Formula, Symmetry, System, Theory, Remark, Result
lutetium sulfide, "Pnma, #62", -, DFT (r2SCAN), -, mean atoms-in-molecules (AIM) basin volume for Lu 13.6 Å³; mean atoms-in-molecules (AIM) basin volume for S 24.8 Å³
CsCu2Sc3Te6, "C2/m, #12", "(710) face, terminated by CuTe over CsSc3Te4", r²SCAN+rVV10, -, mean of the two principal surface stresses (tension positive) 0.0 N/m
Ag2SnF7, "C2/c, #15", -, DFT (r2SCAN), without LO-TO splitting, ω_max(Γ) 547 cm^-1
crystalline IrPt/amorphous Al2O3 stack, -, -, DFT (r2SCAN), a learned potential made the glass, workfunction of the detached gate metal 5.576 eV; unrelaxed W_sep 1.188 J/m2
Pt2CrSe6, "C2/m, #12", -, r²SCAN+rVV10, -, energy of exfoliation 23.7 meV/Å^2; per-atom exfoliation energy 91 meV per atom; exfoliation energy relative to a lower-energy bulk stacking 29.6 meV/Å^2; monolayer DOS at E_F 0.47 per eV per atom; Φ_monolayer 5.75 eV
NbNi4P2, P42/mnm, -, DFT (r2SCAN), -, "near-Fermi-level density of states (DOS, window half-width ≈ 0.4 eV) 0.654 states/eV per atom"
CuNiCo2O4, P2/m, -, SevenNet-l3i5 (machine-learned potential), -, minimum optical phonon frequency ω_min at the Γ point (imaginary modes negative) 104.2 cm^-1
C9H13N5O5, "P2_1, #4", -, r²SCAN+rVV10, -, mean atoms-in-molecules (AIM) charge on C 0.87 e; mean atoms-in-molecules (AIM) charge on H 0.26 e; mean atoms-in-molecules (AIM) charge on O -1.12 e; mean atoms-in-molecules (AIM) charge on N -1.12 e